Crystal	Symmetry	Method	Result
monoclinic ordered InP0.4As0.6	Cm	PET-OMat-S (machine-learned potential)	unit-cell volume (20 atoms) 566.5 Å³
In2B3As2Sb3	Imm2	LDA	conventional cell volume (20 atoms) 422.9 Å³
FeAg24Sn7	Imm2	LDA	conventional cell volume (Z = 2) 1101 Å³
rhombohedral Ba2N	R-3m	rSCAN	volume of the unit cell (hexagonal axes) 319.4 Å³; number of formula units Z 3
tetragonal K2PbSnI6	P4/mmm	PBE	unit-cell volume (Z = 1) 505.7 Å³
orthorhombic BaHf3Sb4	Fmmm	r2SCAN+rVV10	unit cell volume 1731 Å³; number of formula units Z 8; volume per atom 27.04 Å³
orthorhombic CaZnCd2F8	Immm	PET-OMat-S (machine-learned potential)	conventional cell volume 365.0 Å³; number of atoms in the cell 24; volume per atom 15.21 Å³
rocksalt SnAs	-	r²SCAN	cell volume V 190.2 Å³; number of formula units Z 4
tetragonal Ga2In2P3As	I-4m2	GFN1-xTB (tight binding)	cell volume 776.3 Å³; number of formula units Z 4; volume per atom 24.26 Å³
orthorhombic CoS2	Pnnm	PBEsol	unit-cell volume (Z = 2) 81.70 Å³
monoclinic AgCuZn4	C2/m	r2SCAN+D3(BJ)-ATM	unit cell volume 165.9 Å³; number of atoms in the cell 12
orthorhombic Ge2Si	Imm2	PBEsol	cell volume 260.7 Å³; number of atoms in the cell 12; volume per atom 21.73 Å³
tetragonal Mg4MnTe4Se	I-4	HSE06	volume of the conventional unit cell (Z = 2) 638.4 Å³
trigonal Mn2Te2Se	P-3m1	r2SCAN+rVV10	conventional cell volume (Z = 16) 1889 Å³
tetragonal SrAgO2	P4/mmm	HSE06	unit-cell volume (Z = 1) 59.43 Å³; volume per atom 14.86 Å³
ZnGa5	Cmmm	PBEsol	unit cell volume (Z = 2) 205.0 Å³
Ga2Al3NAs4	R3m	GFN1-xTB (tight binding)	conventional cell volume (hexagonal axes) 614.2 Å³; number of formula units Z 3; volume per atom 20.47 Å³
α-Pt2Si	-	PET-OMat-S (machine-learned potential)	cell volume (6 atoms) 94.45 Å³
tetragonal CsRbCu2F8	I-4	r²SCAN	volume of the conventional unit cell 393.8 Å³; number of formula units Z 2
monoclinic MoIr3Ni2	C2/m	HSE06	unit-cell volume (12 atoms) 157.8 Å³
trigonal NaLiZnS2	P3m1	BLYP+D3	cell volume 90.89 Å³; number of formula units Z 1; volume per atom 18.18 Å³
tetragonal ordered MgS0.4Te0.6	I-4m2	HISS	unit cell volume 571.4 Å³; number of atoms in the cell 20
tetragonal Ca2HgH6	I4/mmm	PBEsol	conventional cell volume 197.3 Å³; number of atoms in the cell 18
Ruddlesden-Popper Ba2PbO4	-	r2SCAN+rVV10	cell volume V 245.4 Å³; number of formula units Z 2; volume per atom 17.53 Å³
trigonal PdTe2	P-3m1	rev-vdW-DF2	cell volume V 74.22 Å³; number of formula units Z 1
monoclinic ZnIn2Se4	P2_1/m	HSE06+D3	unit-cell volume (Z = 2) 356.6 Å³
tetragonal Sm2CdSb4	P-4m2	r²SCAN	cell volume V 202.6 Å³; number of formula units Z 1; volume per atom 28.94 Å³
orthorhombic BaNdCuS3	Cmcm	PBE	conventional cell volume (Z = 4) 592.3 Å³
triclinic K3LuBrCl5	P1	HISS	unit cell volume 330.6 Å³; number of atoms in the cell 10
Cu2SeSO8	Amm2	PBEsol	conventional cell volume (Z = 2) 274.7 Å³
cotunnite HfO2	Pnma	r²SCAN	cell volume (12 atoms) 118.9 Å³; volume per atom 9.910 Å³
rhombohedral In2PSb	R3m	SevenNet-0 (machine-learned potential)	unit-cell volume (hexagonal axes) 376.6 Å³; number of formula units Z 3